At the PET-OMat-S (machine-learned potential) level, MgCoNi2B (P4/mmm) shows a bulk modulus of 162 GPa.

According to SevenNet-0 (machine-learned potential), As1 K1 Mg1 O4 (No. 82) has a bulk modulus of 39 GPa.

According to r2SCAN meta-GGA, Ca3 N8 Nb3 Ta1 (No. 166) has a bulk modulus of 185 GPa.

At the PET-OMat-S (machine-learned potential) level, In1 Ni5 P1 (No. 123) shows a bulk modulus of 172 GPa.

At the r2SCAN meta-GGA level, Ge1 Rh4 Sb3 Sr2 (No. 115) shows a bulk modulus of 99 GPa.

At the r2SCAN meta-GGA level, Al2 Pt1 Sc1 (No. 63) shows a bulk modulus of 124 GPa.

At the HSE06 hybrid DFT level, Nb2CuAl3 (R-3m) shows a bulk modulus of 161 GPa.

According to GGA-PBEsol, Cu2 Mg1 Rh1 (No. 139) has a bulk modulus of 142 GPa.